| crystal | space group | case | method | remark | result |
|---|---|---|---|---|---|
| cubic GaN | - | Al interstitial | a hydrogen-like model (on r²SCAN's band mass) | a hydrogen-like estimate | donor transition level below the conduction band minimum 0.03 eV; depth of the deepest CTL from the closest band edge 0.22 eV |
| ZnGaPS | R3m | V on Ga's site | r²SCAN, against HSE06's band edges | - | donor transition level below the conduction band minimum 2.48 eV; acceptor transition level relative to the valence band maximum 2.07 eV; depth of the deepest CTL from the closest band edge 0.71 eV |
| ordered In0.75Ga1.25O3 | Ia-3d, No. 230 | As interstitial | a hydrogen-like model (on r²SCAN's band mass) | a hydrogen-like estimate | donor transition level below the conduction band minimum 0.01 eV |
| Hf2ON2 | P1, No. 1 | F interstitial | r²SCAN, against HSE06's band edges | - | donor transition level below the conduction band minimum 2.28 eV; acceptor transition level relative to the valence band maximum 0.80 eV; depth of the deepest CTL from the closest band edge 0.80 eV |
| Sb16Se21S3 | P-1 | interstitial Cu | r²SCAN+rVV10, against HSE06's band edges | - | donor transition level below the conduction band minimum 0.34 eV; acceptor transition level relative to the valence band maximum 1.14 eV; depth of the deepest CTL from the closest band edge 0.34 eV |